{"compound": "AlGeTe3", "space_group": "C2/m", "method": "rVV10", "direction-averaged hole mass m_h (harmonic mean) [m_0]": 0.349, "Hill shear modulus [GPa]": 13.58, "polycrystalline Young's modulus (Hill) [GPa]": 35.12, "highest Gamma-point phonon wavenumber of the calculated cell [1/cm]": 270.2, "Hill-averaged Poisson ratio": 0.293}
{"compound": "Ca4Zr3TiO12", "space_group": "P4/mmm", "system": "at 2 GPa", "method": "r2SCAN", "direction-averaged hole mass m_h (harmonic mean) [m_0]": 1.386}
{"compound": "C16H14IN3O2", "space_group": "P1", "method": "rVV10", "remark": "doubtful: the cell isn't fully relaxed", "direction-averaged hole mass m_h (harmonic mean) [m_0]": 5.140}
{"compound": "C6N6O3", "space_group": "P21", "system": "at 6 GPa", "method": "HISS", "remark": "doubtful", "direction-averaged hole mass m_h (harmonic mean) [m_0]": 2.621}
{"compound": "Cd3MgS2Te2", "space_group": "Pmm2", "method": "BLYP+D3", "direction-averaged hole mass m_h (harmonic mean) [m_0]": 0.280}
{"compound": "C2F6Br5SeTa", "space_group": "Cmc21", "method": "rVV10", "remark": "doubtful", "direction-averaged hole mass m_h (harmonic mean) [m_0]": 2.392}
{"compound": "TiSi2C3", "space_group": "P63mc", "method": "PBEsol", "direction-averaged hole mass m_h (harmonic mean) [m_0]": 0.738, "Hill shear modulus [GPa]": 82.24, "polycrystalline Young's modulus (Hill) [GPa]": 216.9, "elastic tensor component C11 [GPa]": 393.5, "elastic tensor component C12 [GPa]": 112.6}
{"compound": "high-temperature hexagonal barium monoaluminate", "system": "biaxial ε_∥ = -2.4%, (0001) plane", "method": "optPBE-vdW", "remark": "doubtful", "direction-averaged hole mass m_h (harmonic mean) [m_0]": 1.972}
{"compound": "CaCd3O4", "space_group": "Pmmm", "method": "AM05", "remark": "doubtful: the gap is so narrow that the bands may be inverted", "direction-averaged hole mass m_h (harmonic mean) [m_0]": 0.764}
{"compound": "Cd2HgZnSe4", "space_group": "P-4m2", "method": "GLLB-SC", "direction-averaged hole mass m_h (harmonic mean) [m_0]": 0.170}
{"compound": "Ca2HgP2", "space_group": "I4/mmm", "method": "r2SCAN", "remark": "doubtful: the gap is so narrow that the bands may be inverted", "direction-averaged hole mass m_h (harmonic mean) [m_0]": 0.400}
{"compound": "KInRuH6", "space_group": "P312", "method": "HSE06", "remark": "doubtful", "direction-averaged hole mass m_h (harmonic mean) [m_0]": 4.647}